TaSn (Immm) was studied in DFT (r2SCAN), where its volume of the unit cell (8 atoms) equals 161.0 Å³.